r2SCAN+U run on Ba2Fe2AlF11 in P32 finished: number of electrons in occupied 2p states per F atom = 5.7, occupied F 2p band center relative to the valence band maximum = -5.00 eV